{"formula": "KAg2SnF8", "sg": "P2/m, no. 10", "xc": "r2SCAN", "energy above hull [meV/atom]": 54, "cohesive energy [eV/atom]": 3.58, "density [g/cm³]": 4.70, "formation energy with spin-orbit coupling [eV/atom]": -2.172}
{"formula": "AgBrCl2", "sg": "R-3m, no. 166", "xc": "r2SCAN+rVV10", "energy above hull [meV/atom]": 60, "cohesive energy [eV/atom]": 2.20, "density [g/cm³]": 4.04}